Formula & Symmetry & Functional & Remark & Result \\
\hline
In₃Al₂AsSb₄ & R3m & vdW-DF2 & - & lowest zone-center optical phonon frequency (negative if imaginary) 25.05 cm-1 \\
Ni₆IrZn & P4/mmm & r²SCAN & - & volume-normalised absorption cross-section of a small spherical particle in water over 400–700 nm 13 μm²/μm³; volume-normalised absorption cross-section of a small spherical particle in water over 700–1350 nm 2.9 μm²/μm³ \\
SrCuIn₂ & Cmcm & r²SCAN & - & absorptive part of the interband relative permittivity at 0.5 eV 45; absorptive part of the interband relative permittivity at 0.75 eV 33; absorptive part of the interband relative permittivity at 1 eV 26; absorptive part of the interband relative permittivity at 1.25 eV 23; absorptive part of the interband relative permittivity at 1.5 eV 20; absorptive part of the interband relative permittivity at 2 eV 20 \\
C₁₅H₁₄N₂O₃ & C2/c & r²SCAN+rVV10 & - & mean C Bader volume 9.7 Å3; mean H Bader volume 6.7 Å3; mean O Bader volume 16.6 Å3; mean N Bader volume 11.1 Å3 \\
CaSb₂S₄ & C2 & r²SCAN and r²SCAN+rVV10 & signs depend on the cell's orientation & r63^ion 3.36 pm/V; r41^ion 2.79 pm/V; r22^ion -1.73 pm/V; r32^ion 0.67 pm/V; r12^ion -0.70 pm/V; r61^ion -0.49 pm/V \\
Ac₂SbH₃ & C2/m & r²SCAN & - & effective mass of electrons 0.46 mₑ \\
Ra₂AcTaO₆ & C2/m & r²SCAN & - & EFG Vzz (Ra) -9.91 ×10²¹ V/m²; electric field gradient asymmetry η at the radium nucleus 0.86; EFG Vzz (Ac) -10.1 ×10²¹ V/m²; electric field gradient asymmetry η at the actinium nucleus 0.70; EFG Vzz (Ta) -1.29 ×10²¹ V/m²; electric field gradient asymmetry η at the tantalum nucleus 0.78 \\
Ba₈As₃PBr₄ & R-3m & r²SCAN+rVV10 & - & minimum barium–phosphorus bond distance d_min 3.20 Å; minimum barium–arsenic bond distance d_min 3.23 Å; minimum barium–bromine bond distance d_min 3.49 Å \\